Computed values

Compound, Space group, Theory, Result
Ba6Se3Te2S, C2/m, r2SCAN meta-GGA, conventional cell volume 925.2 Å³; number of atoms in the cell 24
rhombohedral bismuth, -, DFT (PBE), unit cell volume (hexagonal axes) 220.9 Å³; number of atoms in the cell 6; volume per atom 36.81 Å³
NaBaUTe3, C2/m, DFT (PBE), unit cell volume 881.0 Å³; number of formula units Z 4; volume per atom 36.71 Å³
Cs2SiSe4, C2/m, HSEsol, unit cell volume 977.5 Å³; number of formula units Z 4; volume per atom 34.91 Å³
gamma-lead tetragermanate, -, MACE-MPA-0 (machine-learned potential), unit cell volume 371.0 Å³; number of formula units Z 2
CaCdO2, P4/mmm, MACE-MPA-0 (machine-learned potential), cell volume V 58.53 Å³; number of formula units Z 1
Nb5Ga3, I4/mcm, DFT (PBEsol), unit cell volume 526.4 Å³; number of atoms in the cell 32
Zr2Tl3Al3, P-4m2, PET-OMAD-S (machine-learned potential), cell volume (Z = 1) 161.5 Å³